{"formula": "CaMgO2", "sg": "P4/mmm", "xc": "PBEsol", "cell volume V (Z = 1) [Å³]": 47.06}
{"formula": "MoPt2SiGe2", "sg": "Pmc2_1", "xc": "PET-OMAD-S (machine-learned potential)", "cell volume V [Å³]": 183.8, "number of atoms in the cell": 12}
{"formula": "Al5N3Sb2", "sg": "I4/mmm", "xc": "PBEsol", "cell volume V (Z = 2) [Å³]": 300.6}
{"formula": "NbSi2CN3", "sg": "P3m1", "xc": "r²SCAN+rVV10", "cell volume V [Å³]": 75.74, "number of formula units Z": 1}
{"formula": "Y2AlSi2", "sg": "C2/m", "xc": "HSE06", "cell volume V [Å³]": 202.2, "number of atoms in the cell": 10, "volume per atom [Å³]": 20.22}
{"formula": "tetragonal AgInS2", "xc": "r2SCAN", "cell volume V [Å³]": 393.4, "number of formula units Z": 4}
{"formula": "ordered AlP0.8As0.2", "sg": "R-3m", "xc": "PET-OMAD-S (machine-learned potential)", "cell volume V (hexagonal axes, 30 atoms) [Å³]": 489.0}
{"formula": "Rb2KAt3", "sg": "P-3m1", "xc": "r²SCAN+rVV10", "cell volume V [Å³]": 300.6, "number of formula units Z": 1}